Simulation summary

B2 C2 Er1 (P4/mbm, no. 127) was studied in HSE, where its undoped Seebeck coefficient (300 K) equals -5 μV/K, its undoped Seebeck coefficient (600 K) equals -9 μV/K and its undoped Seebeck coefficient (900 K) equals -12 μV/K.

Within r²SCAN, In1 La1 Sr1 Zn1 (F-43m, no. 216) is found to have a volume of 30.3 Å³/atom.

KTlTe5 (Cm) was studied in HSE, where its theoretical band gap equals 0.33 eV.

Within r2SCAN+U, Ca1 O2 V1 (R-3m, no. 166) is found to have a mean phonon frequency (Ca) of 261 cm-1, a mean phonon frequency (V) of 244 cm-1 and a mean phonon frequency (O) of 407 cm-1.

Cr1 O6 Se2 (P2_1/c, no. 14) was studied in r2SCAN+U, where its effective density of valence states at 300 K equals 2.9e+20 per cm³, its distance to the next valence band of its spin equals 0.00 eV and its distance to the valence top of the other spin equals 0.58 eV.

As1 Rb3 (P6_3/mmc, no. 194) was studied in r2SCAN+rVV10, where its theoretical least direct gap equals 0.32 eV.

Ge1 H1 V3 (P4_2/mmc, no. 131) was studied in r²SCAN, where its shear modulus equals 115 GPa and its Young's modulus equals 289 GPa.

Within r²SCAN, Cu1 Ge4 Pd2 (R-3m, no. 166) is found to have a states at the Fermi level of 0.34 per eV per atom.

Within GGA-PBEsol, ordered AlP0.25As0.25Sb0.5 (I-42m, no. 121) is found to have a volume of 25.2 Å³/atom.

PdAu2Sn6 (C2/m) was studied in r²SCAN, where its plasma frequency equals 3.99 eV, its rms Fermi velocity equals 6.84 ×10⁵ m/s, its resistivity times mean free path equals 22.5 ×10⁻¹⁶ Ω m², its lowest plasma frequency equals 3.85 eV, its highest plasma frequency equals 4.18 eV and its resistivity times mean free path along best axis equals 20.7 ×10⁻¹⁶ Ω m².

CuAsTe3 (Cmc21) (at 300 K) was studied in r2SCAN+rVV10, where its cubic forces at classical thermal displacements percent of harmonic equals 24, its four phonon percent of heat carrying phonons scattering equals 12 and its tunnelling percent of conductivity equals 20.

Ga1 S5 Sn1 Ta1 (P-3, no. 147) (without spin polarization) was studied in r2SCAN+rVV10, where its density equals 5.06 g/cm³, its cohesive energy equals 4.60 eV/atom and its states at Fermi level equals 0.26 per eV per atom.

KLa(SO4)2·H2O (P3221) was studied in r²SCAN, where its energy above hull equals 8 meV/atom, its cohesive energy equals 4.76 eV/atom and its density equals 3.25 g/cm³.

A disordered solid solution of Pd0.254Rh0.746 (Fm-3m, no. 225) was studied in r²SCAN, where its mean nearest neighbour distances (Pd–Pd) equals 2.72 Å, its mean nearest neighbour distances (Pd–Rh) equals 2.72 Å and its mean nearest neighbour distances (Rh–Rh) equals 2.69 Å.

Ge1 In2 O6 Zn1 (P-6m2, no. 187) was studied in GGA-PBEsol, where its volume equals 12.0 Å³/atom.

SrIrZn3 (P4/nmm) was studied in r²SCAN, where its absorption of a small sphere in water (400 to 700 nm) equals 20 μm²/μm³ and its absorption of a small sphere in water (700 to 1350 nm) equals 5.9 μm²/μm³.